Compound & Theory & Remark & Dielectric film density [g/cm³] & ion-clamped dielectric constant of the insulator \\
\hline
amorphous Y0.8Zr0.2O1.6 on a 4H-SiC substrate & r2SCAN & a learned potential made the glass & 5.006 & 3.880 \\
amorphous Si1O0.8N0.8 on SiGe3 & r2SCAN & a learned potential made the glass; this method failed its lab check & 2.489 & 2.884 \\